DFT results

CsCl-type SbIn in Pm-3m by MACE-MPA-0 (machine-learned potential) -> volume of the conventional unit cell (Z = 1) 54.61 Å³
Bi₃ScO₆ in R3 by MACE-MPA-0+D3(BJ) (machine-learned potential) -> volume of the unit cell (hexagonal axes) 457.2 Å³, number of atoms in the cell 30, volume per atom 15.24 Å³
Au₂HgGeSeS₃ in Cm by HSE06 -> unit cell volume (16 atoms) 408.6 Å³
CeThN2Te in P3m1 by r2SCAN -> unit cell volume 106.2 Å³, number of atoms in the cell 5
Ca3Bi3As2PS3 in Cm by r2SCAN -> unit cell volume (24 atoms) 613.3 Å³, volume per atom 25.56 Å³
Ag₇Cu₂ in P3̄1m by MACE-MPA-0 (machine-learned potential) -> unit cell volume 151.4 Å³, number of atoms in the cell 9
CoAu₇ in Fm3̄m by HSE06 (remark: not the ground state) -> unit cell volume (32 atoms) 547.6 Å³, volume per atom 17.11 Å³
HgBeS₂ in Pmn2₁ by PBEsol -> volume of the unit cell 150.3 Å³, number of atoms in the cell 8